NpMn<sub>2</sub>Ge<sub>2</sub> in I4/mmm; PBEsol+SOC (remark: not the ground state); total magnetic moment: 6.75 μB per formula unit
LiCaP in P-62m; LAK; total magnetic moment: 0.00 μB per formula unit